Calculated properties

## InY2 [P63/mmc]
DFT-HSE06 results
cell volume V (6 atoms): 171.4 Å³
volume per atom: 28.56 Å³

## Pb3Ti8SiN4 [R-3m]
DFT-PBEsol results
cell volume V (hexagonal axes): 687.2 Å³
number of formula units Z: 3
volume per atom: 14.32 Å³

## Mg3PtGa3Ge2 [P-62m]
DFT (LDA) results
unit cell volume: 152.5 Å³
number of atoms in the cell: 9

## SrPt3Ga2 [P6/mmm]
DFT-PBEsol results
conventional cell volume (Z = 1): 108.3 Å³

## CdAg2GeS2Se2 [Fmm2]
BEEF-vdW results
cell volume (32 atoms): 837.4 Å³

## K2GeMoN4 [I-4]
r2SCAN+rVV10 results
unit-cell volume: 261.1 Å³
number of atoms in the cell: 16

## Bi7O5F11 [C2]
DFT-r2SCAN results
cell volume (46 atoms): 685.4 Å³

## Al2RuW [Amm2]
DFT-r2SCAN results
volume of the conventional unit cell: 231.8 Å³
number of atoms in the cell: 16
volume per atom: 14.49 Å³

## Hf2ZrW3N6 [P-6]
PET-OMat-S (machine-learned potential) results
unit cell volume: 142.0 Å³
number of formula units Z: 1

## PbBr2 [P21/c]
HSEsol results
unit cell volume (12 atoms): 398.0 Å³
volume per atom: 33.17 Å³

## MnP-type palladium monogermanide [Pnma]
SevenNet-l3i5 (machine-learned potential) results
conventional cell volume: 133.7 Å³
number of formula units Z: 4

## Hf2VAl3 [P63/mmc]
DFT-r2SCAN results
unit cell volume: 208.8 Å³
number of formula units Z: 2